At the r²SCAN level, Ni3Sn-type Ni₃Zr (remark: metallic, and in good metals electrons carry most of the heat) shows an electronic thermal conductivity by Wiedemann Franz at 300 K of 34 W/(m K), a bulk over shear modulus of 2.42, a longitudinal sound speed of 5.81 km/s, a transverse sound speed of 3.00 km/s, a mean sound speed of 3.36 km/s, a Debye temperature of 427 K and a minimum lattice thermal conductivity of 1.2 W/(m K).
At the r²SCAN level, CPu₃Sb [Pm3̄m] shows a sizes of spin moments (with spin-orbit coupling, Pu) of 4.41 μB, a sizes of spin moments (with spin-orbit coupling, C) of 0.41 μB, a sizes of spin moments (with spin-orbit coupling, Sb) of 0.16 μB and a net spin moment (with spin-orbit coupling) of 16.15 μB per formula unit.
At the r²SCAN level, amorphous Ta₂O₅-TiO₂-Al₂O₃ (molar ratio 39.9:55.1:5.1) (remark: a learned potential made the glass) shows a static dielectric constant of 21.509.
According to r²SCAN+rVV10, AgBr₄CuLi [Imma] has an electron mass (along c) of 0.54 m_e, an electron mass (along b) of 0.85 m_e and an electron mass (along a) of 1.1 m_e.